tetragonal MgSnN2 in P4/mmm; r2SCAN; magnetic moment 0.00 μB per formula unit
orthorhombic Hf8MnCo2Ni in C222; PBE; total spin moment 0.00 μB per formula unit